DFT results

Q: What does r2SCAN give for Hf3AlN [Cmcm]?
A: The isochoric heat capacity C_V at T = 50 K is 30.0 J/(mol K), the isochoric heat capacity C_V at T = 100 K is 64.5 J/(mol K), the isochoric heat capacity C_V at T = 200 K is 96.0 J/(mol K), the isochoric heat capacity C_V at T = 298 K is 109.0 J/(mol K), the isochoric heat capacity C_V at T = 600 K is 120.5 J/(mol K) and the isochoric heat capacity C_V at T = 1000 K is 123.0 J/(mol K).
As measured, Hf3AlN (phase not stated) has a heat capacity of 124 J/(mol K) (ceramic, 298 K).

Task: estimate the r2SCAN result for LaMgPdAg [R3m, No. 160].
Answer: energy above the ground-state hull 31 meV/atom, E_coh 3.67 eV/atom, DOS at the Fermi level 0.54 per eV per atom, Sommerfeld constant without mass enhancement 5.04 mJ/(mol K²) and ρ_calc 6.82 g/cc